First-principles data

SiSn in R3m, no. 160; GFN1-xTB (tight binding); unit cell volume (hexagonal axes): 826.2 Å³; number of formula units Z: 15; volume per atom: 27.54 Å³